La₄NTeSe₂ (Cmcm, #63) by r2SCAN+rVV10 → Te 5s PDOS per atom integrated over occupied states 1.6, barycentre of the filled part of the Te 5s band referenced to the Fermi energy -11.92 eV, Te 5p PDOS per atom integrated over occupied states 4.5, barycentre of the filled part of the Te 5p band referenced to the Fermi energy -3.63 eV, Se 4p PDOS per atom integrated over occupied states 4.4, barycentre of the filled part of the Se 4p band referenced to the Fermi energy -4.28 eV
TlAgSbTe3 (P21/m) by r2SCAN+rVV10 → mean Bader atomic volume of thallium 30.1 Å^3, mean Bader atomic volume of silver 20.0 Å^3, mean Bader atomic volume of antimony 24.0 Å^3, mean Bader atomic volume of tellurium 37.7 Å^3
intermetallic PdGa₄Al (I4/mcm, #140) by DFT-r2SCAN → bare Drude plasma energy 4.65 eV, lowest principal unscreened plasma frequency 3.48 eV, lowest plasmon frequency 15.00 eV, plasmonic quality factor −ε1/ε2 at 633 nm 0.23, total solar absorptance of an opaque surface 30 %, visible light transmittance of a 10 nm film 9 %
SiTe₃ (R3, #146) by r2SCAN+rVV10 → calculated direct band gap 0.68 eV